First-principles data

monoclinic ZrO2 (space group P21/c), Sr on Zr's site; HSE06 (remark: the host may rearrange around Sr_Zr(+2); shallow levels aren't counted); highest stable charge state: 2 e